First-principles data

r²SCAN gives SrBa₂Si₆O₁₂N₂ [P3̄] an electron mass m* in the basal (ab) plane of 0.51 m₀ and a me* along c of 0.49 m₀.

r²SCAN+rVV10 predicts that Sc2Te3 [Fdd2] has an effective mass of electrons along the crystallographic a axis of 0.43 m₀, a me* along c of 1.2 m₀ and an effective electron mass in the b direction of 6.2 m₀.

r²SCAN+rVV10 gives YTb₂Tl₃S₆ [C2/m] an out-of-plane (⊥ ab) electron effective mass m* of 0.78 m₀, an effective electron mass in the b direction of 1.2 m₀ and an effective mass of electrons along the crystallographic a axis of 1.3 m₀.

r²SCAN+rVV10 gives UY₃Na₄Se₈ [R3̄m] an electron mass m* in the basal (ab) plane of 0.50 m₀ and a me* along c of 0.74 m₀.

r²SCAN gives InZnON [Pmc2₁] a me* along c of 0.084 m₀, an effective electron mass in the b direction of 0.092 m₀ and an effective mass of electrons along the crystallographic a axis of 0.11 m₀.

r²SCAN gives PtGeO4 [P2/m] an effective mass of electrons in the [101̄] direction of 0.39 m₀, an effective electron mass in the b direction of 0.99 m₀ and an effective mass of electrons in the [101] direction of 1.2 m₀.

r²SCAN+rVV10 predicts that C4H16I4N2O2Sn [P21/c] has an effective electron mass in the b direction of 0.20 m₀, a me* along c of 0.20 m₀ and a conduction-band effective mass along the bc-plane normal of 26 m₀.

r²SCAN+rVV10 predicts that C₁₈H₁₆FN [P1̄] has a conduction-band effective mass at 18° from [101̄] of 3.7 m₀, a conduction-band effective mass at 22° from [101] of 13 m₀ and an electron effective mass at 9° from the normal to the ac plane of 16 m₀.

r²SCAN predicts that Cr₂MgAgO₈ [C2/m] has an effective electron mass in the b direction of 9.6 m₀, a conduction-band effective mass at 7° from [101̄] of 11 m₀ and a conduction-band effective mass at 11° from [101] of 44 m₀.

r²SCAN+rVV10 gives AgB₁₂H₁₂ [P1̄] an electron effective mass me* at 5° from a of 1.1 m₀ and an electron effective mass at 5° from the normal to the ac plane of 2.9 m₀.

r²SCAN+rVV10 gives PmNa₃Cl₆ [R3] an electron mass m* in the basal (ab) plane of 3.5 m₀ and a me* along c of 11 m₀.

r²SCAN+rVV10 gives C6H4Cu2N4S2 [P21/c] an electron effective mass me* at 2° from a of 2.0 m₀, an effective electron mass in the b direction of 18 m₀ and an electron effective mass at 2° from the normal to the ab plane of 38 m₀.

r²SCAN predicts that NaH₃As₂O₇ [C2/m] has an electron effective mass at 16° from the normal to the ab plane of 0.52 m₀, an effective electron mass in the b direction of 0.56 m₀ and an electron effective mass me* at 16° from a of 0.57 m₀.

r²SCAN gives phenakite-type BeP₂N₄ an electron mass m* in the basal (ab) plane of 2.0 m₀ and a me* along c of 0.46 m₀.

r²SCAN predicts that Al₂CS [I4̄2d] has an electron mass m* in the basal (ab) plane of 0.28 m₀ and a me* along c of 0.54 m₀.

r²SCAN predicts that TiSc₃Na₃S₈ [R3̄m] has an electron mass m* in the basal (ab) plane of 1.3 m₀ and a me* along c of 5.0 m₀.

r²SCAN predicts that CrScPoO₆ [P3̄1c] has an electron mass m* in the basal (ab) plane of 6.8 m₀ and a me* along c of 8.9 m₀.

r²SCAN+rVV10 gives LiGeTe₂ [P1̄] an electron effective mass me* at 22° from a of 0.24 m₀, a conduction-band effective mass at 16° from [11̄1̄] of 0.38 m₀ and an electron effective mass at 22° from the normal to the ac plane of 0.51 m₀.

r²SCAN+rVV10 predicts that Cu3P4S3I3 [Pnma] has an effective mass of electrons along the crystallographic a axis of 1.5 m₀, an effective electron mass in the b direction of 2.3 m₀ and a me* along c of 9.4 m₀.

r²SCAN+rVV10 predicts that InAuK₂Cl₆ [P1] has an electron effective mass me* at 17° from a of 0.52 m₀, an electron effective mass at 17° from the normal to the ab plane of 0.70 m₀ and an electron effective mass at 18° from the normal to the ac plane of 0.81 m₀.

r²SCAN+rVV10 predicts that ordered Cs₀.₅Li₀.₅InCl₄ [R3̄] has an electron mass m* in the basal (ab) plane of 0.60 m₀ and a me* along c of 0.72 m₀.

r²SCAN+rVV10 predicts that Bi4MgTe7 [P-3m1] has an electron mass m* in the basal (ab) plane of 0.18 m₀ and a me* along c of 2.7 m₀.

r²SCAN gives Bi₂O₃ [P4₂/nmc] an electron mass m* in the basal (ab) plane of 0.31 m₀ and a me* along c of 0.38 m₀.

r²SCAN predicts that YAcNpO6 [P-31c] has an electron mass m* in the basal (ab) plane of 28 m₀.